Calculated properties

formula, symmetry, method, unit cell volume (hexagonal axes) [Å³], number of formula units Z
AsEu2I, R-3m, r2SCAN+rVV10, 388.1, 3